According to r2SCAN meta-GGA, ilmenite sodium bismuthate(V) [No. 148] (at 300 K) has a median speed of the phonons responsible for heat conduction along the easiest heat-flow direction of 1.9 km/s and a median relaxation time of heat-carrying phonons along the highest-κ direction of 12 ps. According to HSE06 hybrid DFT, BaGaUO5 [No. 15] has a calculated E_gap of 3.9 eV. According to r2SCAN meta-GGA, Ti4C3Sb [P63/mmc] has an average partial charge on titanium by Bader partitioning of 1.65 e, an average partial charge on carbon by Bader partitioning of -1.91 e and an average partial charge on antimony by Bader partitioning of -0.88 e. According to r2SCAN+rVV10, Dy6CoTe2 [No. 189] (remark: 4f levels left out) has a Fermi-level DOS including spin-orbit effects of 0.75 per eV per atom. According to r2SCAN+rVV10, C6H8Na2O11S2 [No. 2] has a K_0 of 28 GPa. At the r2SCAN+rVV10 level, Tl2PmP2S7 [No. 12] shows a minimum P–S interatomic distance of 2.00 angstrom, a minimum Pm–S interatomic distance of 2.84 angstrom and a minimum Tl–S interatomic distance of 3.16 angstrom. According to r2SCAN+U, Cu2MnTeO6 [No. 146] has a calculated density of 6.15 g cm⁻³. According to MACE-MPA-0 (machine-learned potential), MgHf2O5 [No. 63] has a K_0 of 133 GPa.